Simulation summary

[r²SCAN] Tm2O3 (Pmn21) (remark: 4f moments left out): magnetic moment = 0.00 μB per formula unit